Simulation summary

Within r²SCAN, VPd2Pt [P21/m] is found to have a V 3d PDOS at EF (states/eV/V atom) of 1.27, a Pd 4d PDOS at EF (states/eV/Pd atom) of 0.38 and a Pt 5d PDOS at EF (states/eV/Pt atom) of 0.38.
Within HSE06, a Te-site vacancy (VTe) in Cd4Te2SeS [I-42m, tetragonal] (remark: further charges may be stable) is found to have a transition level ε(+2/0) measured from the VBM of 0.93 eV and a transition level ε(+2/0) measured down from the CBM of 0.44 eV.
In3CuMg4 [P4/mmm, tetragonal] was studied in r²SCAN, where its elastic stiffness C11 equals 75.9 GPa, its elastic stiffness C12 equals 36.8 GPa, its elastic stiffness C13 equals 46.2 GPa, its elastic stiffness C33 equals 59.4 GPa, its elastic stiffness C44 equals 18.2 GPa and its elastic stiffness C66 equals 32.1 GPa.
FeS [P4/nmm, tetragonal] was studied in HSE06+D3(BJ), where its calculated band gap Eg equals 0.00 eV. In the lab, FeS (P-62c) shows a band gap of 0.1 eV (p-type).
Y5NS4 [I4/mmm, tetragonal] was studied in r²SCAN, where its intraband plasma frequency equals 4.99 eV, its Fermi velocity vF (rms) equals 7.43 ×10⁵ m/s, its product of resistivity and mean free path equals 15.3 ×10⁻¹⁶ Ω m², its lowest Drude plasma frequency equals 3.70 eV, its maximum plasma frequency equals 5.52 eV and its ρλ along the most favorable axis equals 12.7 ×10⁻¹⁶ Ω m².
Ba on Hf's site next to Ta on Hf's site in monoclinic HfO2 [P21/c] was studied in PBE0 (remark: the host may rearrange around Ba_Hf–Ta_Hf(+1); the host may rearrange around Ba_Hf(0)), where its pair binding energy for Ba_Hf^0 + Ta_Hf^+1 ⇌ (Ba_Hf-Ta_Hf)^+1 (positive if bound) equals 0.29 eV.
In4CdP4Se [R3m, rhombohedral] (at the lattice parameters of CdGa4P4Se) was studied in M06-2X, where its calculated band gap Eg equals 4.15 eV.
Au2AgMg3Ca6 [Cmmm, orthorhombic] was studied in PET-OMAD-S (machine-learned potential), where its atomic volume equals 26.4 A^3/atom.
C2H13B11KNO [C2/m, monoclinic] (T = 300 K) was studied in r2SCAN+rVV10, where its cubic-to-harmonic force ratio in percent at classical thermal displacements equals 15.
Within LDA, Ge7Si [Cm, monoclinic] (+0.75% strain applied along the [100] axis) is found to have an atomic volume of 22.3 A^3/atom.
Within r2SCAN+U, NiCa2SbO6 [P21/m, monoclinic] is found to have a D_calc of 5.15 g/cm³.
Bi2Mg2Yb [P-3m1, trigonal] was studied in r2SCAN+rVV10, where its ⟨q_Bader⟩(Yb) equals 1.37 e, its ⟨q_Bader⟩(Mg) equals 1.53 e and its ⟨q_Bader⟩(Bi) equals -2.21 e.
Within r²SCAN, Mg2Pd8Zn [P4/mmm] is found to have a spectral reflectance R(λ) at 450 nm of 57 %, a spectral reflectance R(λ) at 550 nm of 58 %, a spectral reflectance R(λ) at 633 nm of 58 % and a spectral reflectance R(λ) at 650 nm of 58 %.
AlNbTi2 [P4/mmm, tetragonal] was studied in PBEsol, where its elastic Debye temperature θD equals 415.7 K.
Zr8CN2 [C2/m, monoclinic] was studied in r²SCAN, where its mean imaginary part of the interband dielectric function from 800 to 2500 nm equals 36.
Within r²SCAN, CuTi6P2 [P-62m, hexagonal] is found to have a shear modulus μ of 94.0 GPa, an E-modulus of 235 GPa, a Poisson's coefficient ν of 0.25, a D_calc of 5.09 g/cm³, a bulk modulus B of 154 GPa and a universal anisotropic index of 0.10.